GGA-PBE predicts that wurtzite indium mononitride has a unit cell volume of 65.18 Å³ and a number of atoms in the cell of 4.
PET-OMat-S (machine-learned potential) predicts that CsRb2As (Fm-3m) has a unit cell volume of 662.9 Å³ and a number of formula units Z of 4.